YGa2(10-11)/MgCN2(01-12) by r2SCAN+rVV10 with HSE06 band edges (remark: this method failed a lab check: a barrier's change between two metals on one substrate) -> Schottky barrier Φn 1.89 eV, Schottky barrier Φp 3.14 eV
TaAs(101)/Cu2MgSiS4(110) by r2SCAN+rVV10 with HSE06 band edges (remark: this method failed a lab check: a barrier's change between two metals on one substrate) -> Schottky barrier Φn 1.75 eV, Schottky barrier Φp 1.35 eV